Calculated properties

1. Li2MgCl4 (lithium magnesium chloride) (space group Cmmm): HSE06 unit cell volume (14 atoms) 275.3 Å³, volume per atom 19.66 Å³
2. LiAlSe2 (lithium aluminum selenide) (space group I-42d): LDA unit cell volume 356.5 Å³, number of atoms in the cell 16, volume per atom 22.28 Å³
3. Ti2AgAl3 intermetallic (space group Cmmm): vdW-DF3-opt1 unit cell volume 190.3 Å³, number of atoms in the cell 12
4. Ga2BP2Sb (space group P3m1): GGA-PBE unit cell volume 122.4 Å³, number of formula units Z 1